YPd₇Bi₂ (space group I4/mmm, #139) | DFT-r2SCAN | energy above hull 52 meV/atom | cohesive energy 4.20 eV/atom | states at Fermi level 0.27 per eV per atom | unenhanced Sommerfeld coefficient 6.4 mJ/(mol K²) | density 10.74 g/cm³ | formation energy with spin-orbit coupling -0.428 eV/atom
Ti₂PtCu₃ (space group Fddd, #70) | DFT-r2SCAN | energy above hull 69 meV/atom | cohesive energy 4.80 eV/atom | states at Fermi level 0.44 per eV per atom | unenhanced Sommerfeld coefficient 6.18 mJ/(mol K²) | density 9.69 g/cm³ | formation energy with spin-orbit coupling -0.344 eV/atom
Ti₄W₂Si₃C₃ (space group C2/c, #15) | DFT-r2SCAN | energy above hull 81 meV/atom | cohesive energy 6.59 eV/atom | states at Fermi level 0.47 per eV per atom | unenhanced Sommerfeld coefficient 13.2 mJ/(mol K²) | density 7.38 g/cm³ | formation energy with spin-orbit coupling -0.626 eV/atom
Pt₂AuZn₃ (space group P4/mmm, #123) | DFT-r2SCAN | energy above hull 8 meV/atom | cohesive energy 3.69 eV/atom | states at Fermi level 0.25 per eV per atom | unenhanced Sommerfeld coefficient 3.54 mJ/(mol K²) | density 14.78 g/cm³ | formation energy with spin-orbit coupling -0.472 eV/atom
Y₅Mn₂C₇ (space group Cmmm, #65) | DFT-r2SCAN | energy above hull 61 meV/atom | cohesive energy 6.11 eV/atom | states at Fermi level 0.15 per eV per atom | unenhanced Sommerfeld coefficient 4.9 mJ/(mol K²) | density 5.34 g/cm³
NpFe (space group Fd-3m, #227) | DFT-r2SCAN | energy above hull 29 meV/atom | cohesive energy 4.48 eV/atom | states at Fermi level 0.77 per eV per atom | unenhanced Sommerfeld coefficient 3.64 mJ/(mol K²) | density 15.51 g/cm³ | formation energy with spin-orbit coupling 0.027 eV/atom
Ba₂Au₂Al (space group C2/m, #12) | DFT-r2SCAN | energy above hull 68 meV/atom | cohesive energy 3.57 eV/atom | states at Fermi level 0.60 per eV per atom | unenhanced Sommerfeld coefficient 7.10 mJ/(mol K²) | density 7.56 g/cm³ | formation energy with spin-orbit coupling -0.683 eV/atom
SrIrAl₄ (space group Cmcm, #63) | DFT-r2SCAN | energy above hull 106 meV/atom | cohesive energy 4.41 eV/atom | states at Fermi level 0.39 per eV per atom | unenhanced Sommerfeld coefficient 5.46 mJ/(mol K²) | density 5.41 g/cm³ | formation energy with spin-orbit coupling -0.523 eV/atom
Y₄Co₃Ge₈ (space group Pmm2, #25) | DFT-r2SCAN | energy above hull 12 meV/atom | cohesive energy 4.74 eV/atom | states at Fermi level 0.48 per eV per atom | unenhanced Sommerfeld coefficient 16.8 mJ/(mol K²) | density 6.75 g/cm³
Sr₂Ca₃Si₄ (space group P2₁/c, #14) | DFT-r2SCAN | energy above hull 39 meV/atom | cohesive energy 3.70 eV/atom | states at Fermi level 0.76 per eV per atom | unenhanced Sommerfeld coefficient 16.02 mJ/(mol K²) | density 2.75 g/cm³
GaSn₄ (space group C2/m, #12) | DFT-r2SCAN | energy above hull 227 meV/atom | cohesive energy 2.95 eV/atom | states at Fermi level 0.48 per eV per atom | unenhanced Sommerfeld coefficient 5.60 mJ/(mol K²) | density 6.96 g/cm³ | formation energy with spin-orbit coupling 0.231 eV/atom
SrAu4Te (space group F-43m) | DFT-r2SCAN | energy above hull 170 meV/atom | cohesive energy 3.47 eV/atom | states at Fermi level 0.005 per eV per atom | unenhanced Sommerfeld coefficient 0.072 mJ/(mol K²) | density 12.64 g/cm³ | formation energy with spin-orbit coupling -0.503 eV/atom